First-principles data

1. ZnSnSbAs in Cc, C on Sb's site, in the growth that favours it most: r2SCAN+rVV10 with HSE06 band edges ΔEf(q = 0) with the Fermi energy at the VBM 2.85 eV, ΔEf(q = -1) with the Fermi energy at the VBM 2.86 eV
2. Rb2Sc2NpTe6 in C2/m: hybrid DFT (HSE06) calculated minimum direct band gap 1.56 eV